DFT results

compound & symmetry & theory & remark & formation energy [eV/atom] \\
\hline
monoclinic La2HgOsO8 & C2/m & r2SCAN & - & -2.1 \\
monoclinic Sn3Pb3O8 & Pm & LDA & doubtful: it includes the strain energy of another functional's geometry & -1.3 \\